Sr<sub>2</sub>Ni<sub>2</sub>SiP (space group Cmc2<sub>1</sub>, #36)
functional: DFT (r2SCAN)
conventional cell volume (Z = 4): 508.6 Å³

MgMnSe2 (space group P-4m2)
functional: r²SCAN+rVV10
conventional cell volume (Z = 1): 101.3 Å³

TlHfTeSe (space group P3m1, #156)
functional: DFT (r2SCAN)
conventional cell volume: 122.4 Å³
number of formula units Z: 1

bismuth magnesium manganese oxide Bi<sub>2</sub>MgMnO<sub>6</sub> (space group P2<sub>1</sub>/c, #14)
functional: DFT (r2SCAN)
conventional cell volume: 232.6 Å³
number of atoms in the cell: 20

HfSeS (space group P3m1, #156)
functional: PBE+D3(BJ)
conventional cell volume (Z = 2): 139.1 Å³

C<sub>19</sub>H<sub>15</sub>N<sub>3</sub>O<sub>3</sub> (space group P-1, #2)
functional: r²SCAN+rVV10
conventional cell volume: 746.4 Å³
number of atoms in the cell: 80

chromium molybdenum manganese silicide CrMo<sub>2</sub>Mn<sub>6</sub>Si<sub>3</sub> (space group C2/m, #12)
functional: HISS
conventional cell volume: 269.8 Å³
number of formula units Z: 2
volume per atom: 11.24 Å³

Zn<sub>4</sub>InPbSi<sub>2</sub>As<sub>8</sub> (space group Amm2, #38)
functional: DFT-PBEsol
conventional cell volume: 746.0 Å³
number of formula units Z: 2

NbAuAl (space group I4mm)
functional: DFT (LDA)
conventional cell volume (Z = 2): 95.91 Å³
volume per atom: 15.98 Å³

Nb<sub>4</sub>SiC<sub>2</sub>P (space group P-6m2, #187)
functional: PET-OMat-S (machine-learned potential)
conventional cell volume (8 atoms): 112.0 Å³

calcium niobium sulfide CaNbS<sub>3</sub> (space group Pm-3m, #221)
functional: rMS-RPBEl
conventional cell volume: 112.7 Å³
number of atoms in the cell: 5

Na-Mg-La compound NaMgLa<sub>2</sub> (space group Pmm2, #25)
functional: PET-OMat-S (machine-learned potential)
conventional cell volume: 130.0 Å³
number of atoms in the cell: 4
volume per atom: 32.50 Å³